Compound  Symmetry  Theory  Result
orthorhombic IrF$_4$  Fdd2  r2SCAN  volume of the conventional unit cell (40 atoms) 510.0 Å³
tetragonal HfTiAl$_2$  P4/mmm  LDA  volume of the conventional unit cell 66.47 Å³; number of formula units Z 1; volume per atom 16.62 Å³